Computed values

Calculations on tetragonal LaPtGe3 in I4mm with N12 yield a theoretical VBM–CBM gap of 0.00 eV.